Computed values

At the DFT (r2SCAN) level, hexagonal LaCu2Si in P63/mmc, no. 194 shows a hull distance of 83 meV/atom, an E_coh per atom of 4.52 eV/atom, a total density of states (TDOS) at EF of 0.38 per eV per atom, an unenhanced Sommerfeld coefficient γ of 3.60 mJ/(mol K²) and a ρ_calc of 6.56 g cm⁻³. According to DFT (r2SCAN), triclinic Ta2NiGe in P-1, no. 2 has a hull distance of 65 meV/atom, an E_coh per atom of 6.46 eV/atom, a total density of states (TDOS) at EF of 0.67 per eV per atom, an unenhanced Sommerfeld coefficient γ of 6.32 mJ/(mol K²), a ρ_calc of 13.51 g cm⁻³ and a ΔEf with SOC of -0.349 eV/atom. At the DFT (r2SCAN) level, cubic CaYNi4 in F-43m, no. 216 shows a hull distance of 29 meV/atom, an E_coh per atom of 4.38 eV/atom, a total density of states (TDOS) at EF of 0.96 per eV per atom, an unenhanced Sommerfeld coefficient γ of 13.56 mJ/(mol K²) and a ρ_calc of 6.71 g cm⁻³. According to DFT (r2SCAN), tetragonal BaMg2Ge in P4/nmm, no. 129 has a hull distance of 91 meV/atom, an E_coh per atom of 2.73 eV/atom, a total density of states (TDOS) at EF of 0.21 per eV per atom, an unenhanced Sommerfeld coefficient γ of 2.00 mJ/(mol K²) and a ρ_calc of 3.75 g cm⁻³. According to DFT (r2SCAN), Hf3Zr3NiSn2 in P-62m has a hull distance of 0.0 meV/atom, an E_coh per atom of 5.74 eV/atom, a total density of states (TDOS) at EF of 0.75 per eV per atom, an unenhanced Sommerfeld coefficient γ of 15.84 mJ/(mol K²), a ρ_calc of 9.66 g cm⁻³ and a ΔEf with SOC of -0.488 eV/atom. At the DFT (r2SCAN) level, tetragonal La2MgSn8 in P4/mmm, no. 123 shows a hull distance of 69 meV/atom, an E_coh per atom of 3.62 eV/atom, a total density of states (TDOS) at EF of 0.50 per eV per atom, an unenhanced Sommerfeld coefficient γ of 12.9 mJ/(mol K²), a ρ_calc of 6.81 g cm⁻³ and a ΔEf with SOC of -0.375 eV/atom. At the DFT (r2SCAN) level, monoclinic Sc4Nb2Sn3C3 in C2/c, no. 15 shows a hull distance of 0.0 meV/atom, an E_coh per atom of 5.88 eV/atom, a total density of states (TDOS) at EF of 0.37 per eV per atom, an unenhanced Sommerfeld coefficient γ of 10.6 mJ/(mol K²), a ρ_calc of 6.12 g cm⁻³ and a ΔEf with SOC of -0.752 eV/atom. According to DFT (r2SCAN), Sc6NbTe2 in P-62m has a hull distance of 16 meV/atom, an E_coh per atom of 4.51 eV/atom, a total density of states (TDOS) at EF of 0.86 per eV per atom, an unenhanced Sommerfeld coefficient γ of 18.18 mJ/(mol K²), a ρ_calc of 4.88 g cm⁻³ and a ΔEf with SOC of -0.599 eV/atom. According to DFT (r2SCAN), monoclinic TiPt3Ga in C2/c, no. 15 has a hull distance of 37 meV/atom, an E_coh per atom of 5.75 eV/atom, a total density of states (TDOS) at EF of 0.38 per eV per atom, an unenhanced Sommerfeld coefficient γ of 4.45 mJ/(mol K²), a ρ_calc of 15.52 g cm⁻³ and a ΔEf with SOC of -0.810 eV/atom. According to DFT (r2SCAN), orthorhombic TlMnTiS3 in Cmcm, no. 63 has a hull distance of 59 meV/atom, an E_coh per atom of 4.27 eV/atom, a total density of states (TDOS) at EF of 0.28 per eV per atom, an unenhanced Sommerfeld coefficient γ of 3.96 mJ/(mol K²), a ρ_calc of 5.31 g cm⁻³ and a ΔEf with SOC of -1.097 eV/atom. At the DFT (r2SCAN) level, trigonal CrMnAl in P3m1, no. 156 shows a hull distance of 27 meV/atom, an E_coh per atom of 3.63 eV/atom, a total density of states (TDOS) at EF of 0.17 per eV per atom, an unenhanced Sommerfeld coefficient γ of 1.23 mJ/(mol K²) and a ρ_calc of 5.25 g cm⁻³. At the DFT (r2SCAN) level, orthorhombic ordered Ba0.5Sr0.5Zn2 in Immm, no. 71 shows a hull distance of 18 meV/atom, an E_coh per atom of 1.84 eV/atom, a total density of states (TDOS) at EF of 0.69 per eV per atom, an unenhanced Sommerfeld coefficient γ of 4.86 mJ/(mol K²) and a ρ_calc of 5.05 g cm⁻³. According to DFT (r2SCAN), monoclinic Ba2AgAu2 in C2/m, no. 12 has a hull distance of 14 meV/atom, an E_coh per atom of 3.41 eV/atom, a total density of states (TDOS) at EF of 0.50 per eV per atom, an unenhanced Sommerfeld coefficient γ of 5.95 mJ/(mol K²), a ρ_calc of 8.30 g cm⁻³ and a ΔEf with SOC of -0.642 eV/atom. According to DFT (r2SCAN), DyP in Fm-3m has a hull distance of 0.0 meV/atom, a total density of states (TDOS) at EF of 0.08 per eV per atom, an unenhanced Sommerfeld coefficient γ of 0.38 mJ/(mol K²) and a ρ_calc of 7.07 g cm⁻³. When DyP (Fm-3m) is measured, the density is 7.107 g/cm³ (X-ray). According to DFT (r2SCAN), monoclinic ScTi4Se8 in C2, no. 5 has a hull distance of 17 meV/atom, an E_coh per atom of 4.76 eV/atom, a total density of states (TDOS) at EF of 0.08 per eV per atom, an unenhanced Sommerfeld coefficient γ of 2.3 mJ/(mol K²) and a ρ_calc of 5.00 g cm⁻³. At the DFT (r2SCAN) level, TiPt2Zn3 in C2/m shows a hull distance of 36 meV/atom, an E_coh per atom of 4.03 eV/atom, a total density of states (TDOS) at EF of 0.29 per eV per atom, an unenhanced Sommerfeld coefficient γ of 4.08 mJ/(mol K²), a ρ_calc of 12.12 g cm⁻³ and a ΔEf with SOC of -0.611 eV/atom. At the DFT (r2SCAN) level, CrRh5Al4 in P4/mmm shows a hull distance of 10 meV/atom, an E_coh per atom of 5.46 eV/atom, a total density of states (TDOS) at EF of 0.49 per eV per atom, an unenhanced Sommerfeld coefficient γ of 11.5 mJ/(mol K²) and a ρ_calc of 8.38 g cm⁻³. At the DFT (r2SCAN) level, rhombohedral Y2Fe2Ni15 in R-3m, no. 166 shows a hull distance of 40 meV/atom, an E_coh per atom of 4.79 eV/atom, a total density of states (TDOS) at EF of 0.91 per eV per atom, an unenhanced Sommerfeld coefficient γ of 40.9 mJ/(mol K²) and a ρ_calc of 8.25 g cm⁻³. According to DFT (r2SCAN), tetragonal Pd12Sn3As in P4/mmm, no. 123 has a hull distance of 48 meV/atom, an E_coh per atom of 4.29 eV/atom, a total density of states (TDOS) at EF of 0.22 per eV per atom, an unenhanced Sommerfeld coefficient γ of 8.3 mJ/(mol K²), a ρ_calc of 11.22 g cm⁻³ and a ΔEf with SOC of -0.415 eV/atom. At the DFT (r2SCAN) level, tetragonal Ni3PtAl4 in P4/mmm, no. 123 shows a hull distance of 37 meV/atom, an E_coh per atom of 5.00 eV/atom, a total density of states (TDOS) at EF of 0.39 per eV per atom, an unenhanced Sommerfeld coefficient γ of 7.28 mJ/(mol K²), a ρ_calc of 8.01 g cm⁻³ and a ΔEf with SOC of -0.740 eV/atom. According to DFT (r2SCAN), rhombohedral Ba2LaIr3O12 in R-3m, no. 166 has a hull distance of 42 meV/atom, an E_coh per atom of 5.29 eV/atom, a total density of states (TDOS) at EF of 0.16 per eV per atom, an unenhanced Sommerfeld coefficient γ of 6.8 mJ/(mol K²), a ρ_calc of 7.84 g cm⁻³ and a ΔEf with SOC of -1.780 eV/atom. According to DFT (r2SCAN), Nb3Fe4Ge4 in Immm has a hull distance of 123 meV/atom, an E_coh per atom of 5.05 eV/atom, a total density of states (TDOS) at EF of 0.47 per eV per atom, an unenhanced Sommerfeld coefficient γ of 12.2 mJ/(mol K²) and a ρ_calc of 8.12 g cm⁻³. According to DFT (r2SCAN), orthorhombic CaAuZn4 in Cmcm, no. 63 has a hull distance of 122 meV/atom, an E_coh per atom of 2.17 eV/atom, a total density of states (TDOS) at EF of 0.44 per eV per atom, an unenhanced Sommerfeld coefficient γ of 6.18 mJ/(mol K²), a ρ_calc of 7.52 g cm⁻³ and a ΔEf with SOC of -0.279 eV/atom. At the DFT (r2SCAN) level, monoclinic Li2U2ZrS6 in C2/m, no. 12 shows a hull distance of 66 meV/atom, an E_coh per atom of 5.17 eV/atom, a total density of states (TDOS) at EF of 0.13 per eV per atom, an unenhanced Sommerfeld coefficient γ of 3.4 mJ/(mol K²), a ρ_calc of 5.19 g cm⁻³ and a ΔEf with SOC of -1.751 eV/atom. At the DFT (r2SCAN) level, monoclinic La8Cu2Al in C2/m, no. 12 shows a hull distance of 24 meV/atom, an E_coh per atom of 4.03 eV/atom, a total density of states (TDOS) at EF of 0.76 per eV per atom, an unenhanced Sommerfeld coefficient γ of 19.7 mJ/(mol K²) and a ρ_calc of 6.30 g cm⁻³. At the DFT (r2SCAN) level, tetragonal Ti5B2Bi in I4/mcm, no. 140 shows a hull distance of 88 meV/atom, an E_coh per atom of 5.21 eV/atom, a total density of states (TDOS) at EF of 0.89 per eV per atom, an unenhanced Sommerfeld coefficient γ of 16.88 mJ/(mol K²), a ρ_calc of 6.44 g cm⁻³ and a ΔEf with SOC of -0.442 eV/atom. At the DFT (r2SCAN) level, tetragonal Rh4PdPt5 in P4/mmm, no. 123 shows a hull distance of 3 meV/atom, an E_coh per atom of 5.45 eV/atom, a total density of states (TDOS) at EF of 1.28 per eV per atom, an unenhanced Sommerfeld coefficient γ of 30.2 mJ/(mol K²), a ρ_calc of 16.88 g cm⁻³ and a ΔEf with SOC of -0.036 eV/atom. According to DFT (r2SCAN), tetragonal AlIrO4 in I41md, no. 109 has a hull distance of 0.0 meV/atom, an E_coh per atom of 5.56 eV/atom, a total density of states (TDOS) at EF of 0.19 per eV per atom, an unenhanced Sommerfeld coefficient γ of 2.64 mJ/(mol K²), a ρ_calc of 8.05 g cm⁻³ and a ΔEf with SOC of -1.898 eV/atom. According to DFT (r2SCAN), orthorhombic Hf3Ga5 in Cmcm, no. 63 has a hull distance of 16 meV/atom, an E_coh per atom of 4.68 eV/atom, a total density of states (TDOS) at EF of 0.34 per eV per atom, an unenhanced Sommerfeld coefficient γ of 6.32 mJ/(mol K²), a ρ_calc of 10.67 g cm⁻³ and a ΔEf with SOC of -0.522 eV/atom. At the DFT (r2SCAN) level, HfTiNbRh in P4mm shows a hull distance of 65 meV/atom, an E_coh per atom of 6.17 eV/atom, a total density of states (TDOS) at EF of 1.05 per eV per atom, an unenhanced Sommerfeld coefficient γ of 9.92 mJ/(mol K²), a ρ_calc of 10.17 g cm⁻³ and a ΔEf with SOC of -0.440 eV/atom. At the DFT (r2SCAN) level, tetragonal Pd12Sn3Sb in P4/mmm, no. 123 shows a hull distance of 11 meV/atom, an E_coh per atom of 4.32 eV/atom, a total density of states (TDOS) at EF of 0.21 per eV per atom, an unenhanced Sommerfeld coefficient γ of 8.0 mJ/(mol K²), a ρ_calc of 11.34 g cm⁻³ and a ΔEf with SOC of -0.465 eV/atom. At the r2SCAN+rVV10 level, monoclinic Y6Sn2BiTe3 in C2/m, no. 12 shows a hull distance of 3 meV/atom, an E_coh per atom of 4.92 eV/atom, a total density of states (TDOS) at EF of 0.20 per eV per atom, an unenhanced Sommerfeld coefficient γ of 5.6 mJ/(mol K²), a ρ_calc of 6.30 g cm⁻³ and a ΔEf with SOC of -1.328 eV/atom.